According to r2SCAN meta-GGA, In₈Ge₇O₂₈C (Cm) has a volume of the conventional unit cell (Z = 2) of 1102 Å³.
According to r2SCAN meta-GGA, Nb₂Ta₄AsPC₄ (Cm) has a volume of the conventional unit cell (Z = 2) of 340.6 Å³ and a volume per atom of 14.19 Å³.
At the GFN1-xTB (tight binding) level, zinc-blende SiGe (F-43m) shows a volume of the conventional unit cell of 185.1 Å³ and a number of formula units Z of 4.
According to r2SCAN meta-GGA, HgEr (Pm-3m) has a volume of the conventional unit cell of 48.84 Å³ and a number of formula units Z of 1.
According to optB86b-vdW, BaSr2As2S6 (Cc) has a volume of the conventional unit cell of 1129 Å³ and a number of formula units Z of 4.
At the r2SCAN meta-GGA level, tetragonal SrC₂ (I4/mmm) shows a volume of the conventional unit cell of 114.5 Å³ and a number of atoms in the cell of 6.
According to HSEsol, half-Heusler ErNiSb (F-43m) has a volume of the conventional unit cell (Z = 4) of 239.9 Å³.
At the r2SCAN+rVV10 level, ZrNp₂Rb₂S₆ (C2/m) shows a volume of the conventional unit cell of 639.1 Å³ and a number of formula units Z of 2.
According to SevenNet-l3i5 (machine-learned potential), Pd₂SrAs₂ (P4/nmm) has a volume of the conventional unit cell (10 atoms) of 205.3 Å³.
According to rev-vdW-DF2, Zr₂S₂SeTe (Cm) has a volume of the conventional unit cell of 302.8 Å³, a number of atoms in the cell of 12 and a volume per atom of 25.23 Å³.
At the r2SCAN meta-GGA level, Ca2Pd3Ga (R-3m) shows a volume of the conventional unit cell (hexagonal axes, 18 atoms) of 337.3 Å³.
According to r2SCAN meta-GGA, ScRbGeBr₆ (P312) has a volume of the conventional unit cell (9 atoms) of 329.9 Å³.
At the r2SCAN meta-GGA level, ZrAuGa (P63/mmc) shows a volume of the conventional unit cell of 109.0 Å³ and a number of atoms in the cell of 6.
At the r2SCAN+rVV10 level, Tl₂GeTeO₆ (R3) shows a volume of the conventional unit cell (hexagonal axes) of 490.8 Å³ and a number of atoms in the cell of 30.
According to rev-vdW-DF2, Hg₅ZnTe₆ (P1) has a volume of the conventional unit cell (12 atoms) of 375.0 Å³.
According to PET-OMat-S (machine-learned potential), hunchunite (PbAu₂) has a volume of the conventional unit cell (24 atoms) of 533.6 Å³.
According to DFT (PBEsol), CoPtFeMn (Imm2) has a volume of the conventional unit cell (8 atoms) of 94.84 Å³.
At the PET-OMAD-S (machine-learned potential) level, CdZn5S5Se (P3m1) shows a volume of the conventional unit cell (12 atoms) of 247.4 Å³.
At the HSE06 hybrid DFT level, CuAg₂AsSe₄ (I-4) shows a volume of the conventional unit cell of 394.4 Å³, a number of formula units Z of 2 and a volume per atom of 24.65 Å³.
At the r2SCAN+D3(BJ) level, GaAg₂BSeS₃ (P1) shows a volume of the conventional unit cell (Z = 1) of 152.9 Å³ and a volume per atom of 19.11 Å³.
At the HISS level, HgCd₃S₃Te (Pc) shows a volume of the conventional unit cell of 436.6 Å³ and a number of formula units Z of 2.
At the WC level, AlInSe₂ (C2/c) shows a volume of the conventional unit cell of 402.6 Å³, a number of formula units Z of 4 and a volume per atom of 25.16 Å³.
At the r2SCAN+rVV10 level, AgCoZr₄ (P4/mcc) shows a volume of the conventional unit cell (Z = 2) of 235.6 Å³ and a volume per atom of 19.63 Å³.
According to r2SCAN+rVV10, Sn₃CrSe₆ (R3) has a volume of the conventional unit cell (hexagonal axes) of 764.7 Å³ and a number of atoms in the cell of 30.